Computed values

Within PET-OMat-S (machine-learned potential), MgCd2SSe2 (space group Imm2) is found to have a unit cell volume (12 atoms) of 330.3 Å³ and a volume per atom of 27.53 Å³.

HfTiTe₄ (space group P2/m, #10) was studied in r2SCAN+D3(BJ), where its unit cell volume (6 atoms) equals 172.7 Å³.

Within r2SCAN+rVV10, ZrZn₃ (space group Pm-3m, #221) is found to have a unit cell volume (Z = 1) of 65.05 Å³ and a volume per atom of 16.26 Å³.

Within vdW-DF, spinel ZnIn₂O₄ (space group Fd-3m, #227) is found to have a unit cell volume (Z = 8) of 779.5 Å³.

Within r2SCAN+rVV10, Nb₂Te₂Se (space group C2/m, #12) is found to have a unit cell volume of 460.6 Å³ and a number of atoms in the cell of 20.

Nb2S3Te (space group Imm2) was studied in PBE+D3(BJ), where its unit cell volume equals 494.4 Å³, its number of formula units Z equals 4 and its volume per atom equals 20.60 Å³.

Pd₃S₂ (space group R32, #155) was studied in DFT-r2SCAN, where its unit cell volume (hexagonal axes, 15 atoms) equals 257.9 Å³ and its volume per atom equals 17.19 Å³.

Within SevenNet-0+D3(BJ) (machine-learned potential), SrAcGaO₄ (space group I4mm, #107) is found to have a unit cell volume of 192.4 Å³ and a number of formula units Z of 2.

In₃P₂Sb (space group I-4m2, #119) was studied in PET-OMat-S (machine-learned potential), where its unit cell volume (Z = 2) equals 355.1 Å³.

Al₄AsP₃ (space group P-43m, #215) was studied in DFT-PBEsol, where its unit cell volume equals 168.8 Å³ and its number of formula units Z equals 1.

Within DFT-r2SCAN, GaB₂NP₂ (space group P3m1, #156) is found to have a unit cell volume of 70.65 Å³, a number of atoms in the cell of 6 and a volume per atom of 11.77 Å³.

AlB2-type ScB₂ (space group P6/mmm, #191) was studied in OFR2, where its unit cell volume equals 30.10 Å³, its number of atoms in the cell equals 3 and its volume per atom equals 10.03 Å³.